crystal & space group & system & functional & remark & result & experiment \\
\hline
Sc2Ba2Si2O & I4/mmm, No. 139 & - & r2SCAN+rVV10 & - & modulus of rigidity 34.6 GPa; modulus of elasticity 82.8 GPa; Poisson's ratio ν 0.19; D_calc 4.27 g cm⁻³; inverse volume compressibility 40.8 GPa; universal elastic anisotropy index 1.7 & - \\
Li2RbSbI6 & R-3, No. 148 & - & r2SCAN+rVV10 & - & effective mass of electrons in the (001) plane 3.4 m_e; conduction-band effective mass along c 4.0 m_e & - \\
SiB8O8F12 & P1 & - & r2SCAN & - & D_calc 2.03 g cm⁻³; energy relative to the most stable decomposition products 8 meV atom⁻¹; cohesive energy per atom 5.88 eV atom⁻¹ & - \\
P4/mmm TiAlN2(001) [rock salt (100)] on Pm-3m KZnF3(100) & - & - & r2SCAN+rVV10 & this method failed a lab check: work of separation & work of separation (WoS) 1.92 J/m² & - \\
Cs3In2As3 & C2/m & temperature: 300 & Boltzmann equation in r2SCAN+rVV10 & - & κl,avg (300 K, phonon BTE, r2SCAN) 0.44 W/m·K; lowest directional κL at room temperature (r2SCAN, phonon BTE) 0.24 W/m·K; κph anisotropy ratio (max/min, 300 K, r2SCAN-BTE) 2.87; mean phonon Γ/ω (r2SCAN+vdW, 300 K) 4.1 % & - \\
Be2NaAsH2 & P2_1/m, No. 11 & - & r2SCAN & - & effective hole mass parallel to b 0.72 m_e; hole effective mass along a direction 7° from [101] 1.5 m_e; hole effective mass along a direction 8° from [10−1] 6.5 m_e & - \\
Cu(110)/PbO(100) & - & - & r2SCAN+rVV10 & this method failed a lab check: work of separation & work of separation (WoS) 0.81 J/m² & - \\
InPt5Sb & P4/mmm, No. 123 & - & HSE06 & - & bandgap calculated with spin–orbit coupling (SOC) 0.00 eV & - \\
GaScMgO4 & Imma, No. 74 & Si dopant on a Ga site & r2SCAN with HSE06 band edges & - & E(+/0) - E_VBM 4.73 eV; donor ionization energy (+/0) 0.04 eV & - \\
Cu3TaPo4 & P-42m, No. 111 & - & r2SCAN & - & computed VBM–CBM gap 0.2 eV & - \\
HfSiO4 & I41/amd & - & HSE06 & - & computed minimum direct band gap 7.63 eV; bandgap calculated with spin–orbit coupling (SOC) 7.24 eV & HfSiO4 (amorphous): band gap 6.0 eV \\
Ba2CdGe2O7 & P-421m & - & r2SCAN & - & Ge 4p orbital occupancy per atom 1.0; centre of gravity of the occupied Ge 4p states with respect to the top of the valence band -3.25 eV; O 2p orbital occupancy per atom 5.2; centre of gravity of the occupied O 2p states with respect to the top of the valence band -1.61 eV & - \\